crystal & symmetry & theory & ρλ along the c-axis [10⁻¹⁶ Ω m²] \\
\hline
tetragonal LaSnO & P4/nmm, #129 & DFT-PBEsol & 149.8 \\
tetragonal MgZnGaAl$_2$ & I4mm, #107 & DFT-PBEsol & 29.16 \\
tetragonal Ni$_2$In$_2$SnSb & P$\bar{4}$m2, #115 & DFT-r2SCAN & 19.06 \\